Calculated properties

Y3Ni3Si in C2/m, No. 12 / r2SCAN / volume of the conventional unit cell 534.5 Å³ / number of formula units Z 4 / volume per atom 19.09 Å³
Cd4Se3Te in Cmmm, No. 65 / r2SCAN / volume of the conventional unit cell 388.5 Å³ / number of atoms in the cell 16
NaGeSb in P63mc, No. 186 / PET-OMAD-S (machine-learned potential) / volume of the conventional unit cell 163.9 Å³ / number of formula units Z 2
Li2CdSnS4 in I-42m / HSE06 / volume of the conventional unit cell 363.4 Å³ / number of atoms in the cell 16